Computed values

Q: What does DFT (r2SCAN) give for the La-Au-Sn compound La3Au2Sn4 in C2/m, monoclinic?
A: The cell volume V (18 atoms) is 506.7 Å³ and the volume per atom is 28.15 Å³.

Q: What does DFT (PBEsol) give for TiWMo4Cr2C8 in Fmm2?
A: The cell volume V (64 atoms) is 621.7 Å³ and the volume per atom is 9.714 Å³.

Q: What does MACE-MPA-0 (machine-learned potential) give for In3S4 (indium sulfide) in C2/m, monoclinic?
A: The cell volume V is 338.4 Å³, the number of formula units Z is 2 and the volume per atom is 24.17 Å³.

Task: estimate the r2SCAN+D3(BJ) result for W2MoS5Te in Cm, monoclinic.
Answer: cell volume V (Z = 2) 351.7 Å³

Task: estimate the PET-MAD-S 1.6 (machine-learned potential) result for KLaTe2 in R-3m.
Answer: cell volume V (hexagonal axes) 468.5 Å³ and number of formula units Z 3

Task: estimate the MACE-MPA-0+D3(BJ) (machine-learned potential) result for BeSe (beryllium selenide) in P-3m1, trigonal.
Answer: cell volume V (4 atoms) 73.90 Å³ and volume per atom 18.47 Å³

Task: estimate the DFT (LDA) result for hcp Sc in P6_3/mmc, hexagonal.
Answer: cell volume V 45.04 Å³ and number of atoms in the cell 2

Task: estimate the DFT (r2SCAN) result for Rb2Pb2O3 in I213.
Answer: cell volume V 673.7 Å³, number of atoms in the cell 28 and volume per atom 24.06 Å³

Q: What does HSE06+D3 give for CaCdIn(OH)S3 in P3m1?
A: The cell volume V (Z = 1) is 151.9 Å³.

Task: estimate the DFT (PBEsol) result for AgHg2GaSe2S2 in P1.
Answer: cell volume V (16 atoms) 399.5 Å³

Q: What does PET-OMat-S (machine-learned potential) give for CuBiS (copper bismuth sulfide) in P1, triclinic?
A: The cell volume V is 143.4 Å³ and the number of formula units Z is 2.

Q: What does DFT (LDA) give for SnMoSe4 (tin molybdenum selenide) in P3m1, trigonal?
A: The cell volume V is 134.4 Å³ and the number of atoms in the cell is 6.

Q: What does hybrid DFT (HSE06) give for the Ta-Ti-V-W compound TaTiV3W in R3m, rhombohedral?
A: The cell volume V (hexagonal axes) is 272.9 Å³, the number of formula units Z is 3 and the volume per atom is 15.16 Å³.

Task: estimate the DFT (r2SCAN) result for SrCo2Ga2 in I4/mmm.
Answer: cell volume V 178.9 Å³ and number of atoms in the cell 10

Q: What does r2SCAN+rVV10 give for Ba2CuAs2 (barium copper arsenide) in C2/m, monoclinic?
A: The cell volume V is 555.4 Å³ and the number of formula units Z is 4.

Task: estimate the r2SCAN+rVV10 result for CuMnOSe in Pmmn, orthorhombic.
Answer: cell volume V (Z = 2) 117.9 Å³ and volume per atom 14.74 Å³

Q: What does DFT (r2SCAN) give for NaRhSb (sodium rhodium antimonide) in P4/nmm, tetragonal?
A: The cell volume V (6 atoms) is 133.6 Å³.

Task: estimate the DFT (r2SCAN) result for Cs3AuI2 (cesium gold iodide) in Immm, orthorhombic.
Answer: cell volume V (12 atoms) 667.0 Å³

Task: estimate the DFT (PBE) result for ordered Hf0.5Ti0.5O2 in R-3m, rhombohedral.
Answer: cell volume V (hexagonal axes, 18 atoms) 184.4 Å³ and volume per atom 10.24 Å³

Task: estimate the DFT (r2SCAN) result for Ba4Sc3TcO12 in Cmmm.
Answer: cell volume V (Z = 2) 562.8 Å³

Q: What does DFT (r2SCAN) give for Chevrel-phase NaMo6Se8?
A: The cell volume V (hexagonal axes) is 963.9 Å³, the number of atoms in the cell is 45 and the volume per atom is 21.42 Å³.

Task: estimate the DFT (r2SCAN) result for the Mo-Cu-Zn-Al compound Mo6Cu3Zn2Al13 in Pmmm, orthorhombic.
Answer: cell volume V 346.1 Å³ and number of formula units Z 1

Q: What does DFT (r2SCAN) give for the Co-Pt-Cu compound CoPt2Cu4 in Immm, orthorhombic?
A: The cell volume V is 178.1 Å³ and the number of formula units Z is 2.

Q: What does hybrid DFT (HSE06) give for tetragonal BiOCl?
A: The cell volume V (Z = 2) is 118.9 Å³.

Task: estimate the DFT (r2SCAN) result for the Li-In compound LiIn3 in P6_3/mmc, hexagonal.
Answer: cell volume V 185.8 Å³ and number of atoms in the cell 8

Task: estimate the DFT (r2SCAN) result for the La-Rh-In compound LaRh2In in P4/mmm, tetragonal.
Answer: cell volume V 77.64 Å³ and number of formula units Z 1

Task: estimate the MACE-MPA-0 (machine-learned potential) result for MgGeZn2O4 in Ima2.
Answer: cell volume V (32 atoms) 449.7 Å³ and volume per atom 14.05 Å³

Q: What does PET-MAD-S 1.6 (machine-learned potential) give for the Ag-Sn compound Ag5Sn in R32, rhombohedral?
A: The cell volume V (hexagonal axes, Z = 3) is 329.2 Å³ and the volume per atom is 18.29 Å³.

Q: What does MACE-MPA-0 (machine-learned potential) give for TiGe2O6 in C2, monoclinic?
A: The cell volume V (Z = 2) is 294.0 Å³ and the volume per atom is 16.33 Å³.

Task: estimate the DFT (PBE) result for ReMoWS9 (rhenium molybdenum tungsten sulfide) in P3m1, trigonal.
Answer: cell volume V 324.3 Å³ and number of atoms in the cell 12

Q: What does DFT (r2SCAN) give for Y2NiGe (yttrium nickel germanide) in P2_1/m, monoclinic?
A: The cell volume V (Z = 2) is 173.9 Å³.

Task: estimate the hybrid DFT (HSE06) result for Hg6SeSTe4 in C2, monoclinic.
Answer: cell volume V (24 atoms) 773.6 Å³